First-principles data

At the DFT-r2SCAN level, TiVRe$_{10}$N$_{6}$ in P3m1 (species: N2, start: crystal) (remark: the crystal is unstable) shows an energy to give off N2 of -1.10 eV per molecule.